Within r2SCAN, KSiNH₄F₁₄ (P1, no. 1) is found to have a density of 2.22 g/cm³, an energy above competing phases of -3 meV/atom and a cohesive energy of 3.43 eV/atom.

AgZn₂GaS₄ (Pmn2₁, no. 31) was studied in r2SCAN, where its density equals 4.41 g/cm³, its energy above competing phases equals 8 meV/atom and its cohesive energy equals 3.36 eV/atom.